Calculated properties

HSE06 with r²SCAN's spin-orbit shift run on MoSTe/WSSe van der Waals heterostructure finished: calculated lower sheet's gap = 1.904 eV, calculated upper sheet's gap = 1.490 eV
HSE06 with r²SCAN's spin-orbit shift run on WSTe/MoTeSe van der Waals heterostructure finished: calculated lower sheet's gap = 1.59 eV, calculated upper sheet's gap = 1.65 eV
HSE06 with r²SCAN's spin-orbit shift run on CdCl2/WSTe van der Waals heterostructure finished: calculated lower sheet's gap = 1.65 eV, calculated upper sheet's gap = 5.39 eV
HSE06 with r²SCAN's spin-orbit shift run on GaS/Mo0.5W0.5Te2 van der Waals heterostructure finished: calculated lower sheet's gap = 1.29 eV, calculated upper sheet's gap = 3.30 eV
HSE06 with r²SCAN's spin-orbit shift run on HfS2 on MgAl2Se4 finished: calculated lower sheet's gap = 2.101 eV, calculated upper sheet's gap = 2.007 eV
HSE06 with r²SCAN's spin-orbit shift run on MoSSe/PtSSe van der Waals heterostructure finished: calculated lower sheet's gap = 2.111 eV, calculated upper sheet's gap = 1.938 eV
HSE06 with r²SCAN's spin-orbit shift run on HfNI/Mo0.5W0.5Se2 van der Waals heterostructure finished: calculated lower sheet's gap = 1.759 eV, calculated upper sheet's gap = 1.367 eV
HSE06 with r²SCAN's spin-orbit shift run on HfNCl/CdI2 van der Waals heterostructure finished: calculated lower sheet's gap = 3.12 eV, calculated upper sheet's gap = 3.37 eV
HSE06 with r²SCAN's spin-orbit shift run on MgI2 on Mo0.5W0.5Te2 finished: calculated lower sheet's gap = 1.29 eV, calculated upper sheet's gap = 4.25 eV
HSE06 with r²SCAN's spin-orbit shift run on MoTeSe/Mo0.75W0.25Se2 van der Waals heterostructure finished: calculated lower sheet's gap = 1.78 eV, calculated upper sheet's gap = 1.59 eV
HSE06 with r²SCAN's spin-orbit shift run on Mo0.5W0.5Se2/ZrSe2 van der Waals heterostructure finished: calculated lower sheet's gap = 1.08 eV, calculated upper sheet's gap = 1.76 eV
HSE06 with r²SCAN's spin-orbit shift run on ZnPS3 on HfS2 finished: calculated lower sheet's gap = 2.01 eV, calculated upper sheet's gap = 3.43 eV
HSE06 with r²SCAN's spin-orbit shift run on ZrS2/WTeS van der Waals heterostructure finished: calculated lower sheet's gap = 1.65 eV, calculated upper sheet's gap = 1.98 eV
HSE06 with r²SCAN's spin-orbit shift run on PdS2/WSeTe van der Waals heterostructure finished: calculated lower sheet's gap = 1.49 eV, calculated upper sheet's gap = 2.21 eV
HSE06 with r²SCAN's spin-orbit shift run on ZrNI/WSSe van der Waals heterostructure finished: calculated lower sheet's gap = 1.90 eV, calculated upper sheet's gap = 1.17 eV
HSE06 with r²SCAN's spin-orbit shift run on ZrSSe/HfS2 van der Waals heterostructure finished: calculated lower sheet's gap = 2.01 eV, calculated upper sheet's gap = 1.38 eV
HSE06 with r²SCAN's spin-orbit shift run on MgCl2/ZrSe3 van der Waals heterostructure finished: calculated lower sheet's gap = 1.22 eV, calculated upper sheet's gap = 7.44 eV
HSE06 with r²SCAN's spin-orbit shift run on MoSi2N4/WTeSe van der Waals heterostructure finished: calculated lower sheet's gap = 1.493 eV, calculated upper sheet's gap = 2.396 eV
HSE06 with r²SCAN's spin-orbit shift run on MoSTe/Mo0.75W0.25S2 van der Waals heterostructure finished: calculated lower sheet's gap = 2.06 eV, calculated upper sheet's gap = 1.49 eV
HSE06 with r²SCAN's spin-orbit shift run on CdBr2/BiTeBr van der Waals heterostructure finished: calculated lower sheet's gap = 1.41 eV, calculated upper sheet's gap = 4.38 eV
HSE06 with r²SCAN's spin-orbit shift run on Sb2Te3/ZrSeS van der Waals heterostructure finished: calculated lower sheet's gap = 1.38 eV, calculated upper sheet's gap = 0.718 eV
HSE06 with r²SCAN's spin-orbit shift run on BN/HfS2 van der Waals heterostructure finished: calculated lower sheet's gap = 2.01 eV, calculated upper sheet's gap = 5.65 eV
HSE06 with r²SCAN's spin-orbit shift run on PtSTe/HfSeS van der Waals heterostructure finished: calculated lower sheet's gap = 1.411 eV, calculated upper sheet's gap = 1.230 eV
HSE06 with r²SCAN's spin-orbit shift run on MoSe2/GaSe van der Waals heterostructure finished: calculated lower sheet's gap = 2.98 eV, calculated upper sheet's gap = 1.79 eV